Simulation summary

C14H18N2Ni2O14 in No. 2 by r2SCAN+U+rVV10 => elastic constant C44 26.3 GPa, elastic constant C55 30.5 GPa, elastic constant C66 28.2 GPa, elastic constant C14 -21.2 GPa, elastic constant C15 -18.7 GPa, elastic constant C16 19.1 GPa
La2S3 (lanthanum sulfide) in No. 11 by PBEsol => strong optical absorption onset E_onset at 10 μm⁻¹ 2.574 eV, reflectivity at 589 nm 27.50 %, refractive index at 589 nm 3.194, absorption index k at 589 nm 0.178, refractive index at 193 nm 2.080, absorption index k at 193 nm 2.018 [experiment: La2S3 (γ, Th3P4-defect structure, I-43d): refractive index 2.8 (at 550 nm)]